Calculated properties

Compound & Symmetry & System & Functional & ΔE_hydrolysis (to NH3) [eV per H₂O] \\
\hline
NaBeBN2 & Fmmm & anion: N & r²SCAN & -2.41 \\